Simulation summary

At the DFT (r2SCAN) level, Y3Ga5Si (P-62m) (spin-orbit: if heavy) shows a phonon-limited resistivity at 300 K along the best direction in r2SCAN, with any correction for spin-orbit coupling of 27.21 μΩ cm, a ratio of the highest to the lowest resistivity by direction in r2SCAN, with any correction for spin-orbit coupling of 2.00, a phonon-limited resistivity at 77 K by Ziman's formula of 6.43 μΩ cm, a rise of the phonon-limited resistivity with temperature at 300 K in r2SCAN, with any correction for spin-orbit coupling of 0.350 % per K, a Drude lifetime of the electrons at 300 K in r2SCAN, with any correction for spin-orbit coupling of 7.9 fs and a plasma energy in r2SCAN, with any correction for spin-orbit coupling of 4.34 eV.